- scandium titanium beryllium silicide (Sc2TiBe3Si3) [P-62m, no. 189]: DFT-r2SCAN total magnetic moment 0.00 μB/formula unit
- In8IrO8 [Fm-3m]: DFT-r2SCAN total magnetic moment 1.00 μB/formula unit
- iron cobalt boride (Fe3CoB4) [Imm2, no. 44]: DFT-PBEsol (remark: another spin order may be lower) total magnetic moment 4.03 μB/formula unit
- Ca4GeSi [Pmc21]: r2SCAN+rVV10 total magnetic moment 0.00 μB/formula unit
- BaMnP2Se8 [P-3, no. 147]: r2SCAN+rVV10 total magnetic moment 3.0 μB/formula unit
- InAlSi2Se6 [P1]: r2SCAN+rVV10 total magnetic moment 0.00 μB/formula unit
- pyrite-type rhodium diselenide: BEEF-vdW total magnetic moment 0.00 μB/formula unit
- Pt7S8 [Pmmm]: r2SCAN+rVV10 total magnetic moment 0.00 μB/formula unit
- magnesium hexafluorozirconate (MgZrF6) [P312, no. 149]: DFT-r2SCAN total magnetic moment 0.00 μB/formula unit
- silver magnesium gallium selenide (AgMg2GaSe4) [I-42m, no. 121]: r2SCAN+rVV10 total magnetic moment 0.00 μB/formula unit
- La2CrCo2Ga5 intermetallic [Ibam, no. 72]: DFT-PBE total magnetic moment 0.00 μB/formula unit
- D03 Fe3Ga: optB88-vdW total magnetic moment 6.03 μB/formula unit